First-principles data

| Compound | Symmetry | Theory | Result |
|---|---|---|---|
| Al3 Cu3 Ti2 | #47 | DFT (r2SCAN) | distance to the convex hull 99 meV per atom; atomization energy per atom 4.25 eV per atom; DOS at the Fermi level 0.65 per eV per atom; unenhanced Sommerfeld coefficient γ 12.24 mJ/(mol K²); mass per unit volume 5.40 g/cc |
| Hf1 Nb1 S8 Sn2 | #12 | PBEsol+DMFT | Sommerfeld constant 15.48 mJ/(mol K²) |
| Nb2 Si1 | #140 | DFT-PBEsol | lowest Γ-point phonon frequency excluding acoustic modes (imaginary reported as negative) 139.3 1/cm; coefficient of linear expansion at 300 K averaged over the three principal axes 5.646 ppm/°C; Grüneisen γ(300 K) 1.474; Cp(300 K) 68.04 J/(mol K); third-law entropy at 298.15 K 77.25 J/(mol K) |
| C1 Cr2 | #140 | PBEsol+DMFT | Sommerfeld constant 7.689 mJ/(mol K²) |